Calculated properties

Task: estimate the r2SCAN with spin–orbit coupling result for conduction electrons in F1 O2 Ta1 in Imma.
Answer: maximum PF/τ at room temperature 14 ×10¹⁰ W/(m K² s), maximum PF/τ at 600 K 47 ×10¹⁰ W/(m K² s) and maximum PF/τ at 900 K 83 ×10¹⁰ W/(m K² s)

Q: What does r2SCAN meta-GGA give for Ag3 C6 Cd1 N6 Rb1 in P312?
A: The modulus of the nitrogen nuclear quadrupole coupling e²Qq/h is 3.38 MHz and the highest N NQR frequency is 2.56 MHz.

Q: What does r2SCAN meta-GGA give for the (111) surface of bixbyite Al$_{2}$O$_{3}$?
A: The surface energy per unit area is 1.2 J m-2.
As measured, Al2O3 (phase not stated) has a mean surface energy of 0.905 J/m² (polycrystal).

Task: estimate the r2SCAN meta-GGA result for As1 Ca1 F1 Fe1 in P4/nmm.
Answer: elastic stiffness C11 136 GPa, elastic stiffness C12 46.0 GPa, elastic stiffness C13 48.3 GPa, elastic stiffness C33 97.6 GPa, elastic stiffness C44 44.3 GPa and elastic stiffness C66 49.0 GPa

Task: estimate the r2SCAN+rVV10 with HSE06 band edges result for a vacancy on the indium sublattice in Ag1 Hg2 In1 Se4 in Cm.
Answer: ε(0/+1) − E$_{v}$ 0.22 eV and E$_{c}$ − ε(0/+1) 0.01 eV

Task: estimate the r2SCAN+U shifted to the HSE06 gap result for F8 K3 Na3 Ni1 in R$\bar{3}$m.
Answer: RI (long-wavelength limit) 1.39, ε$_{∞}$ 1.92, n at 589 nm 1.39, long-wavelength birefringence 0.005, birefringence (λ = 589 nm) 0.005 and V-number 84

Q: What does r2SCAN with spin–orbit coupling give for ScNiP in Pnma (remark: The undoped crystal's own electrons and holes change the coefficient by 10 μV/K or more up to 10²⁰ per cm³ at 300 K, up to 10²⁰ at 600 K and up to 10²¹ at 900 K, and the second set's often at heavier doping and lower temperature too. Those values, of which some even have their sign reversed, hang on the overlap, and on giving electrons and holes the same relaxation time. r2SCAN can close a real gap. HSE06 gives these bands no gap)?
A: The undoped electrical conductivity over relaxation time along the c axis at room temperature is 7.7 ×10¹⁸ per Ω m s, the undoped electrical conductivity over relaxation time along the c axis at 600 K is 13 ×10¹⁸ per Ω m s and the undoped electrical conductivity over relaxation time along the c axis at 900 K is 20 ×10¹⁸ per Ω m s.

Q: What does r2SCAN+U give for O4 V3 in I4$_{1}$md?
A: The maximal altermagnetic spin-splitting energy is 0.15 eV, the average AM spin splitting is 0.034 eV and the energy of the lowest non-altermagnetic order relative to the lowest altermagnetic order is 0.7 meV per magnetic atom.

Q: What does HSE06 with spin–orbit coupling give for a Zn$_{0.4375}$Hg$_{0.5625}$S/MgS heterostructure, strained to ZnSe (110)?
A: The CBO (MgS − Zn0.4375Hg0.5625S) is 1.776 eV, the VBO (Zn0.4375Hg0.5625S − MgS) is 1.350 eV, the calculated band gap of Zn0.4375Hg0.5625S is 1.413 eV and the calculated band gap of MgS is 4.539 eV.

Task: estimate the r2SCAN with HSE06 band edges result for a native oxygen interstitial in In1 O3 Sc1 in R$\bar{3}$.
Answer: zero-phonon transition energy for hole capture by the q = -2 defect 2.88 eV, reorganization energy for hole capture by the q = -2 defect 1.03 eV, PL peak position for radiative hole capture by the -2 charge state 1.85 eV and 300 K emission peak width (FWHM) for capture of a VBM hole by the -2 charge state 0.63 eV

Q: What does r2SCAN meta-GGA give for MgTiRhGa in F-43m?
A: The E_above_hull is 65 meV per atom, the cohesive energy is 4.23 eV per atom and the D$_{calc}$ is 6.82 g/cm^3.

Task: estimate the HSE06 hybrid DFT result for SiO2 in Ibam (-2.4% uniaxial strain along [100]).
Answer: calculated energy gap 7.7 eV
In the lab, unstrained SiO2 (phase not stated) shows a band gap of 8.95 eV.

Task: estimate the r2SCAN meta-GGA result for Ga1 O4 Ta1 in C2/m (temperature: 300 K).
Answer: third- to second-order force ratio F$_{3}$/F$_{2}$ in percent at classical thermal displacements 13, percentage contribution of four-phonon processes to the scattering of heat-carrying phonons 6 and wave-like tunneling share of κ$_{L}$ in percent 5

Q: What does r2SCAN meta-GGA give for Mg1 O5 Ru2 in Pmn2$_{1}$?
A: The calculated energy gap is 0.0 eV.

Task: estimate the r2SCAN meta-GGA result for an isolated Pd solute atom in L10 CoPt in P4/mmm (remark: it replaces Co).
Answer: solution energy at the solubility limit 0.16 eV, ΔV on adding the solute 5.4 Å³ per solute atom and magnetic moment of the solute atom 0.3 μB

Q: What does RPBE give for B1 C1 Sc1 in P6$_{3}$/mmc (compare: mixture)?
A: The bandgap computed using the RPBE functional is 0.00 eV.